ScRhPdPb [F4̄3m, no. 216] | DFT-PBEsol | total spin moment per formula unit: 0.00 μB
ZrMnGe [I4/mmm, no. 139] | r²SCAN+rVV10 (remark: other calculations of this phase find no net moment) | net moment: 3.67 μB/formula unit
Y₃ScGa₂ [Ibam, no. 72] | DFT-r2SCAN | magnetic moment: 2.31 μB/formula unit
KAl₃SnBiSb₃ [P3m1, no. 156] | DFT-r2SCAN | magnetic moment: 0.00 μB per formula unit
Rb2ReCl6 [Fm-3m] | r²SCAN+rVV10 | magnetic moment: 0.00 μB per formula unit
Ni2TiO4 [Fd-3m] | r²SCAN+U+rVV10 | total spin moment per formula unit: 4.00 μB
MnCoPtNi [Pmmm, no. 47] | WC (remark: another spin order may be lower) | magnetic moment per formula unit: 4.34 μB
RuCo [C2/m] | DFT-PBE (remark: another spin order may be lower) | net magnetisation per formula unit: 0.99 μB